Simulation summary

1. tetragonal TiVNb6 (space group P4/mmm, tetragonal): HISS+SOC DOS within ~0.2 eV of E_F 1.217 states/eV per atom
2. orthorhombic SrYAgTe2Se (space group Cmcm, orthorhombic), positive charge carriers (holes): HSE06+SOC maximum power factor divided by relaxation time at 300 K with a Seebeck coefficient magnitude of at least 100 μV/K 5.0 ×10¹⁰ W/(m K² s)
3. monoclinic Sr2AlGeP (space group P2_1/m, monoclinic), magnesium substituting for aluminum (MgAl): r2SCAN+rVV10 with HSE06 band edges ε(1−/0) − E_v 0.01 eV, E_c − ε(1−/0) 0.68 eV
4. BaAg4Al (space group P-6m2): r²SCAN incompressibility 64 GPa
5. rhombohedral GeP2Se6 (space group R3, rhombohedral), free carriers (electrons): r2SCAN+SOC (remark: The undoped crystal's own electrons and holes change the coefficient by 10 μV/K or more up to 10¹⁸ per cm³ at 600 K and up to 10¹⁹ at 900 K, and the second set's often at heavier doping and lower temperature too. Those values hang on the gap, and on giving electrons and holes the same relaxation time. r2SCAN usually makes a gap too narrow. HSE06 gives these bands a gap of 1.01 eV) Seebeck coefficient at 600 K and a carrier concentration of 1e+18 cm⁻³ -399 μV K⁻¹, Seebeck coefficient at 600 K and a carrier concentration of 1e+19 cm⁻³ -241 μV K⁻¹, Seebeck coefficient at 600 K and a carrier concentration of 1e+20 cm⁻³ -140 μV K⁻¹, Seebeck coefficient at 600 K and a carrier concentration of 1e+21 cm⁻³ -91 μV K⁻¹
6. Y4AlSe2 (space group Cmcm): r2SCAN+rVV10 reflectivity for light of wavelength 450 nm 41 %, reflectivity for light of wavelength 550 nm 41 %, reflectivity for light of wavelength 633 nm 44 %, reflectivity for light of wavelength 650 nm 45 %
7. monoclinic Co3Ag2Cu (space group C2/m, monoclinic), fixed Co3Ag2Al cell: r²SCAN DOS within ~0.2 eV of E_F 0.586 states/eV per atom, near-E_F spin polarization -56.17 %, largest single-site spin moment (m_max) 1.931 μ_B
8. monoclinic Cd2SnGeP3As (space group Pc, monoclinic): r²SCAN average volume per atom 24.9 A^3/atom
9. hexagonal Zr6ZnSb2 (space group P-62m, hexagonal): r²SCAN shear modulus μ 65.5 GPa, tensile modulus 165 GPa, Poisson ratio 0.26, mass per unit volume 7.20 g/cm^3, hydrostatic bulk modulus 115 GPa, Ranganathan–Ostoja-Starzewski anisotropy index 0.15
10. tetragonal LaYCu2O2Se2 (space group P4mm, tetragonal): r²SCAN Fröhlich coupling constant α for electrons 1.04, electron polaron binding energy 38 meV, polaron-renormalized electron effective mass 0.38 m_0, dimensionless Fröhlich hole–phonon coupling constant 1.82, binding energy of the hole polaron 67 meV, polaron-renormalised hole mass 1.2 m_0
11. triclinic AlSeCl7 (space group P1, triclinic): rev-vdW-DF2 (remark: doubtful) electron effective mass 4.43 m_0
12. Rb3Ag2Cl5 (space group Immm): r2SCAN+rVV10 E above hull 10 meV/atom, cohesive energy of the solid 3.18 eV atom⁻¹, mass per unit volume 3.98 g/cm^3
13. trigonal Bi2O2S (space group P-3m1, trigonal), -2% equibiaxial strain in (0001): HSE06 (remark: without LO-TO splitting) highest-frequency Γ mode without LO–TO splitting 390 cm-1
14. trigonal W2MoSe4S2 (space group P3m1, trigonal): r2SCAN+rVV10 W 5d PDOS per atom integrated over occupied states 4.9, DOS-weighted average of E − E_VBM over occupied W 5d states -3.52 eV, Mo 4d PDOS per atom integrated over occupied states 5.2, DOS-weighted average of E − E_VBM over occupied Mo 4d states -2.95 eV, Se 4p PDOS per atom integrated over occupied states 4.2, DOS-weighted average of E − E_VBM over occupied Se 4p states -3.52 eV
15. monoclinic La3Ge3Cl2 (space group C2/m, monoclinic): r2SCAN+rVV10 C44 51.9 GPa, C55 33.3 GPa, C66 35.4 GPa, C15 4.4 GPa, C25 1.9 GPa, C35 -3.6 GPa
16. tetragonal LiEuPS4 (space group I4_1/acd, tetragonal): r²SCAN ⟨V_Bader⟩(Li) 3.6 Å³, ⟨V_Bader⟩(Eu) 21.0 Å³, ⟨V_Bader⟩(P) 10.4 Å³, ⟨V_Bader⟩(S) 31.9 Å³